Experimental results

By experiment, one obtains for Rb2PbCl6 (K2PtCl6 type, Fm-3m, Z = 4) a volume of the conventional unit cell of 1061 Å³.
By experiment, one obtains for RaSe (Fm-3m, 8 atoms per cell) a volume of the conventional unit cell of 314.4 Å³.
By experiment, one obtains for GdB4 (UB4 type, P4/mbm, 20 atoms per cell) a volume of the conventional unit cell of 205.2 Å³.